Simulation summary

W3Re (R-3m) by PBE => volume of the conventional unit cell (hexagonal axes, Z = 3) 188.5 Å³
V2Ti2C3 (I4/mmm, #139) by PBEsol => volume of the conventional unit cell 146.2 Å³, number of atoms in the cell 14
SrLa3MgAlO8 (Amm2) by r2SCAN => volume of the conventional unit cell (28 atoms) 368.2 Å³
CaCoSi2O6 (C2/c) by r2SCAN+U => volume of the conventional unit cell 445.2 Å³, number of atoms in the cell 40